When Lu1 Ni1 Zn4 (P-6m2) is calculated with r2SCAN meta-GGA, the volume of the unit cell is 91.74 Å³ and the number of formula units Z is 1.
We ran r2SCAN meta-GGA on Hg5 S4 Se1 (I4/mmm) and found that its unit cell volume is 431.8 Å³ and its number of formula units Z is 2.